Task: estimate the r²SCAN result for Al<sub>7</sub>Mg (space group Fm-3m).
Answer: elastic constant C<sub>11</sub> 139 GPa, elastic constant C<sub>12</sub> 56.1 GPa and elastic constant C<sub>44</sub> 51.0 GPa

Task: estimate the r²SCAN result for CuBiAg<sub>2</sub>F<sub>8</sub> (space group P-1).
Answer: elastic constant C<sub>45</sub> -8.7 GPa, elastic constant C<sub>46</sub> -3.0 GPa and elastic constant C<sub>56</sub> -1.0 GPa

Q: What does r²SCAN give for Sn<sub>2</sub>YCa (space group Pmc2<sub>1</sub>)?
A: The elastic constant C<sub>11</sub> is 104 GPa, the elastic constant C<sub>12</sub> is 29.1 GPa, the elastic constant C<sub>13</sub> is 41.5 GPa, the elastic constant C<sub>22</sub> is 102 GPa, the elastic constant C<sub>23</sub> is 32.0 GPa and the elastic constant C<sub>33</sub> is 88.3 GPa.

Task: estimate the r²SCAN result for CrAs (space group P63/mmc).
Answer: elastic constant C<sub>11</sub> 183 GPa, elastic constant C<sub>12</sub> 69.6 GPa, elastic constant C<sub>13</sub> 69.8 GPa, elastic constant C<sub>33</sub> 148 GPa and elastic constant C<sub>44</sub> 98.8 GPa

Task: estimate the r²SCAN result for Fe<sub>2</sub>As<sub>3</sub>S (space group Pm).
Answer: elastic constant C<sub>46</sub> -2.4 GPa

Task: estimate the r²SCAN result for Sr3Ga4O9 (space group P-1).
Answer: elastic constant C<sub>45</sub> 2.2 GPa, elastic constant C<sub>46</sub> 0.8 GPa and elastic constant C<sub>56</sub> 9.4 GPa

Q: What does r²SCAN give for PdMoTi<sub>3</sub> (space group Cmcm)?
A: The elastic constant C<sub>11</sub> is 249 GPa, the elastic constant C<sub>12</sub> is 110 GPa, the elastic constant C<sub>13</sub> is 136 GPa, the elastic constant C<sub>22</sub> is 265 GPa, the elastic constant C<sub>23</sub> is 106 GPa and the elastic constant C<sub>33</sub> is 251 GPa.

Q: What does r²SCAN+U give for SnNiCu<sub>2</sub>O<sub>4</sub> (space group P2/m)?
A: The elastic constant C<sub>46</sub> is 0.1 GPa.

Task: estimate the r²SCAN result for Co<sub>2</sub>FeScC (space group P4/mmm).
Answer: elastic constant C<sub>11</sub> 334 GPa, elastic constant C<sub>12</sub> 93.4 GPa, elastic constant C<sub>13</sub> 69.9 GPa, elastic constant C<sub>33</sub> 364 GPa, elastic constant C<sub>44</sub> 69.6 GPa and elastic constant C<sub>66</sub> 76.0 GPa

Task: estimate the r²SCAN result for Zr2BS (space group R-3m).
Answer: elastic constant C<sub>11</sub> 287 GPa, elastic constant C<sub>12</sub> 74.0 GPa, elastic constant C<sub>13</sub> 82.9 GPa, elastic constant C<sub>33</sub> 246 GPa, elastic constant C<sub>44</sub> 114 GPa and elastic constant C<sub>14</sub> 27.4 GPa

Task: estimate the r²SCAN result for Bi<sub>4</sub>Ag<sub>3</sub>O<sub>12</sub> (space group Im-3).
Answer: elastic constant C<sub>11</sub> 217 GPa, elastic constant C<sub>12</sub> 86.9 GPa and elastic constant C<sub>44</sub> 42.8 GPa

Q: What does r²SCAN+rVV10 give for CH<sub>8</sub>BLiN<sub>2</sub>O (space group C2/c)?
A: The elastic constant C<sub>44</sub> is 9.5 GPa, the elastic constant C<sub>55</sub> is 9.3 GPa, the elastic constant C<sub>66</sub> is 5.4 GPa, the elastic constant C<sub>15</sub> is -8.7 GPa, the elastic constant C<sub>25</sub> is -1.5 GPa and the elastic constant C<sub>35</sub> is -4.3 GPa.

Task: estimate the r²SCAN result for Ca2Bi2O5 (space group P21/c).
Answer: elastic constant C<sub>46</sub> -4.0 GPa

Q: What does r²SCAN+rVV10 give for C10H12O14Y2 (space group P-1)?
A: The elastic constant C<sub>24</sub> is 5.3 GPa, the elastic constant C<sub>25</sub> is -4.9 GPa, the elastic constant C<sub>26</sub> is 12.9 GPa, the elastic constant C<sub>34</sub> is -11.9 GPa, the elastic constant C<sub>35</sub> is 7.3 GPa and the elastic constant C<sub>36</sub> is 2.8 GPa.

Q: What does r²SCAN give for SnBiSbO<sub>6</sub> (space group P312)?
A: The elastic constant C<sub>11</sub> is 278 GPa, the elastic constant C<sub>12</sub> is 134 GPa, the elastic constant C<sub>13</sub> is 98.2 GPa, the elastic constant C<sub>33</sub> is 161 GPa, the elastic constant C<sub>44</sub> is 72.3 GPa and the elastic constant C<sub>15</sub> is 20.2 GPa.

Task: estimate the r²SCAN result for Hf<sub>5</sub>O<sub>2</sub>N<sub>5</sub> (space group C2/m).
Answer: elastic constant C<sub>44</sub> 78.5 GPa, elastic constant C<sub>55</sub> 148 GPa, elastic constant C<sub>66</sub> 188 GPa, elastic constant C<sub>15</sub> -26.7 GPa, elastic constant C<sub>25</sub> -7.3 GPa and elastic constant C<sub>35</sub> -0.9 GPa

Task: estimate the r²SCAN+rVV10 and r²SCAN result for BaB2Se4 (space group Cc).
Answer: elastic constant C<sub>46</sub> -3.4 GPa

Q: What does r²SCAN give for Ca2NiGe3 (space group Fmmm)?
A: The elastic constant C<sub>44</sub> is 31.0 GPa, the elastic constant C<sub>55</sub> is 56.4 GPa and the elastic constant C<sub>66</sub> is 31.2 GPa.

Task: estimate the r²SCAN result for InAg<sub>2</sub>RhLa<sub>4</sub> (space group R-3m).
Answer: elastic constant C<sub>11</sub> 65.7 GPa, elastic constant C<sub>12</sub> 64.3 GPa, elastic constant C<sub>13</sub> 44.4 GPa, elastic constant C<sub>33</sub> 109 GPa, elastic constant C<sub>44</sub> 20.3 GPa and elastic constant C<sub>14</sub> 1.7 GPa

Task: estimate the r²SCAN+rVV10 result for PtBa<sub>6</sub>P<sub>2</sub> (space group C2/m).
Answer: elastic constant C<sub>46</sub> 3.9 GPa

Task: estimate the r²SCAN result for BaAuO2 (space group C2/m).
Answer: elastic constant C<sub>11</sub> 145 GPa, elastic constant C<sub>12</sub> 63.4 GPa, elastic constant C<sub>13</sub> 69.6 GPa, elastic constant C<sub>22</sub> 136 GPa, elastic constant C<sub>23</sub> 45.7 GPa and elastic constant C<sub>33</sub> 113 GPa

Task: estimate the r²SCAN result for AlNiCoTi (space group F-43m).
Answer: elastic constant C<sub>11</sub> 280 GPa, elastic constant C<sub>12</sub> 123 GPa and elastic constant C<sub>44</sub> 139 GPa

Task: estimate the r²SCAN result for monoclinic yttrium oxide hydroxide.
Answer: elastic constant C<sub>44</sub> 46.4 GPa, elastic constant C<sub>55</sub> 57.9 GPa, elastic constant C<sub>66</sub> 86.0 GPa, elastic constant C<sub>15</sub> 6.2 GPa, elastic constant C<sub>25</sub> 10.0 GPa and elastic constant C<sub>35</sub> -9.8 GPa

Task: estimate the r²SCAN result for SrAg2GeSe2S2 (space group C2).
Answer: elastic constant C<sub>44</sub> 15.9 GPa, elastic constant C<sub>55</sub> 9.2 GPa, elastic constant C<sub>66</sub> 18.8 GPa, elastic constant C<sub>15</sub> 0.8 GPa, elastic constant C<sub>25</sub> -2.6 GPa and elastic constant C<sub>35</sub> 2.5 GPa